Computed values

At the DFT-r2SCAN level, CaPbWO₆ (space group P312) (at the lattice parameters of SrPbWO₆) (remark: without LO-TO splitting) shows a maximum zone-center phonon frequency (no LO-TO splitting) of 743 1/cm.